We ran rVV10 on ZrTi3Se8 [R-3m] and found that its cell volume V (hexagonal axes) is 867.1 Å³ and its number of formula units Z is 3.
We ran r²SCAN on SrGa(BO3)F2 [P-62c] and found that its cell volume is 181.0 Å³ and its number of formula units Z is 2.